Computed values

Mg6Cu16Si7 (Fm-3m) / DFT-r2SCAN / minimum swap energy ΔE_swap over pairs of unlike atoms 1.03 eV
monoclinic Bi3Pt2Sb (P2_1) / DFT-r2SCAN / minimum swap energy ΔE_swap over pairs of unlike atoms -0.01 eV